First-principles data

KOsH2Cl8 (P-1)
functional: r2SCAN+rVV10
E above hull: 12 meV/atom
atomisation energy per atom: 3.02 eV/atom
ρ_calc: 3.12 g/cc
ΔH_f (incl. SOC): -0.965 eV/atom

CuMnTeO6 (Pc, no. 7)
functional: r2SCAN+U
E above hull: 11 meV/atom
ρ_calc: 6.10 g/cc
ΔH_f (incl. SOC): -1.276 eV/atom

RbAgZrCl6 (P-31c)
functional: r2SCAN+rVV10
E above hull: 46 meV/atom
atomisation energy per atom: 3.86 eV/atom
ρ_calc: 2.98 g/cc

CaCo3O(PO4)3 (P21/m, no. 11)
functional: r2SCAN+U
E above hull: 36 meV/atom
ρ_calc: 3.69 g/cc

YbNi4Ga (Cmmm, no. 65)
functional: r²SCAN
remark: One compound that might be among its lowest competing phases, Yb2Ni5Ga5 (structure by analogy, space group Pm, with 36 atoms in its primitive cell), went uncalculated, so the energy above the hull may be too low
E above hull: 0.0 meV/atom

NaLi2Cu2O4 (C2/m, no. 12)
functional: r²SCAN
E above hull: 0.0 meV/atom
atomisation energy per atom: 3.98 eV/atom
ρ_calc: 4.02 g/cc

PbBe2(BO3)2 (P-1)
functional: r²SCAN
E above hull: 61 meV/atom
atomisation energy per atom: 6.10 eV/atom
ρ_calc: 4.92 g/cc
ΔH_f (incl. SOC): -2.443 eV/atom

MnNp3S6 (Cmc21, no. 36)
functional: r²SCAN
E above hull: 33 meV/atom
atomisation energy per atom: 5.28 eV/atom
ρ_calc: 6.66 g/cc
ΔH_f (incl. SOC): -1.831 eV/atom

RbNa4I5 (C2/m, no. 12)
functional: r2SCAN+rVV10
E above hull: 20 meV/atom
atomisation energy per atom: 2.76 eV/atom
ρ_calc: 3.77 g/cc
ΔH_f (incl. SOC): -1.485 eV/atom

BiNiNpO6 (P-31c, no. 163)
functional: r2SCAN+U
E above hull: 57 meV/atom
ρ_calc: 8.11 g/cc
ΔH_f (incl. SOC): -2.005 eV/atom

Na3Sr3Bi2P (P-62m)
functional: r2SCAN+rVV10
E above hull: 25 meV/atom
atomisation energy per atom: 2.91 eV/atom
ρ_calc: 4.72 g/cc
ΔH_f (incl. SOC): -0.908 eV/atom

Sr5PbSe6 (C2/m)
functional: r2SCAN+rVV10
E above hull: 6 meV/atom
atomisation energy per atom: 4.52 eV/atom
ρ_calc: 5.12 g/cc
ΔH_f (incl. SOC): -2.076 eV/atom